DFT results

PBEsol+SOC run on fcc Ce finished: root mean square Fermi speed = 0.32 ×10⁶ m/s, coupling weighted logarithmic mean phonon energy = 10 meV, coupling weighted root mean square phonon energy = 12 meV, lambda times mean square phonon energy = 36 meV², phonon energy below which half of lambda lies = 10 meV, highest phonon energy = 17 meV